Fr2NpO2Br4 in P2_1/c / r2SCAN+U / net magnetic moment 0.00 μB/formula unit
Ga11Ti2V11O48 in P1 / r2SCAN meta-GGA / net magnetic moment 0.00 μB/formula unit
FeNiSe2 in Pnnm / DFT (PBEsol) (remark: another spin order may be lower) / net magnetic moment 1.82 μB/formula unit
YMgAl in R-3m / r2SCAN meta-GGA / net magnetic moment 0.00 μB/formula unit
Li3LuF6 in R-3 / r2SCAN meta-GGA / net magnetic moment 0.00 μB/formula unit
Cr5NiSe8 in P2/m / r2SCAN meta-GGA (remark: another spin order may be lower) / net magnetic moment 17.60 μB/formula unit
TiFe3Co8Si4 in Pm-3m / r2SCAN meta-GGA / net magnetic moment 20.0 μB/formula unit
La5Te7 in C2/m / r2SCAN meta-GGA / net magnetic moment 0.00 μB/formula unit
Mg2TiAu3 in P4/mmm / TM (remark: other calculations of this phase find no net moment) / net magnetic moment 0.91 μB/formula unit
Tl2CeP2S7 in P21/c / DFT (PBEsol) (remark: in its own antiferromagnetic order) / net magnetic moment 0.00 μB/formula unit
NaSrCu2P2 in Pnnm / r2SCAN meta-GGA / net magnetic moment 0.00 μB/formula unit
rhombohedral chromium tribromide / rVV10 / net magnetic moment 3.0 μB/formula unit
Ba7Au2In2 in Cmmm / r2SCAN meta-GGA / net magnetic moment 0.41 μB/formula unit
MnAl in P4/nmm / DFT (PBE) / net magnetic moment 0.00 μB/formula unit
TiCo4Al3 in I4/mmm / AM05 (remark: other calculations of this phase find no net moment) / net magnetic moment 0.74 μB/formula unit
MgBeC in P6_3/mmc / r2SCAN meta-GGA / net magnetic moment 0.00 μB/formula unit
CsAg3S2 in P-3m1 / r2SCAN+rVV10 / net magnetic moment 0.00 μB/formula unit
BPO4 in Cm / HSE06 hybrid DFT / net magnetic moment 0.00 μB/formula unit
RaBaNb2O7 in Cmc2_1 / r2SCAN meta-GGA / net magnetic moment 0.00 μB/formula unit
Ce4Sb3 in I-43d / r2SCAN+rVV10 / net magnetic moment 6.94 μB/formula unit
BaS4O13 in C2/c / r2SCAN meta-GGA / net magnetic moment 0.00 μB/formula unit
ZrAsSe in Immm / rev-vdW-DF2 / net magnetic moment 0.00 μB/formula unit
MgNpRuO6 in P4_2nm / r2SCAN meta-GGA / net magnetic moment 0.00 μB/formula unit
Tl2AuTaSe4 in C2 / vdW-DF-cx / net magnetic moment 0.00 μB/formula unit